First-principles data

| formula | space group | functional | result |
|---|---|---|---|
| Cu3YSr2O6 | #123 | r2SCAN+rVV10 | unit cell volume (12 atoms) 151.6 Å³ |
| MoFrO3F | #35 | r2SCAN+rVV10 | unit cell volume (Z = 8) 810.7 Å³ |
| Si2PS3 | #10 | HSE06+D3 | unit cell volume (Z = 2) 254.5 Å³ |
| dimolybdenum nitride | #166 | GGA-PBEsol | unit cell volume (hexagonal axes, Z = 3) 105.9 Å³; volume per atom 11.76 Å³ |
| AlNbN2 | R-3m | LDA | unit cell volume (hexagonal axes, Z = 3) 110.9 Å³ |
| CuAuRb2Se2 | #12 | GGA-PBEsol | unit cell volume 401.9 Å³; number of atoms in the cell 12 |
| Mg3SbAs | #12 | GGA-PBE | unit cell volume 484.5 Å³; number of formula units Z 4 |
| WNbTe4 | #187 | rev-vdW-DF2 | unit cell volume (6 atoms) 157.9 Å³ |